Crystal; Space group; Case; Method; Surface energy γ [J/m^2]
In3Pt2Tb3 (11-20) surface; P-62m, no. 189; -; DFT-r2SCAN; 1.22
laihunite (Fe3O8Si2); -; (101)-oriented surface, O-terminated, with O and SiO2 beneath; r²SCAN+U; 0.86
Be3Ru (101) surface; I4/mmm, no. 139; -; DFT-r2SCAN; 2.61
AlGaHf2 (104) surface; Amm2, no. 38; -; DFT-r2SCAN; 1.98
tetragonal calcium disilicide (101) surface; -; Ca-terminated, with Si beneath; DFT-r2SCAN; 0.77
hcp elemental barium (10-10) surface; P63/mmc, no. 194; 15.0 Å slab; DFT-r2SCAN; 0.34
BiCuS; P1; (001) surface; DFT-r2SCAN; 0.29
As2K3Sc (110) surface; Ibam, no. 72; -; DFT-r2SCAN; 0.35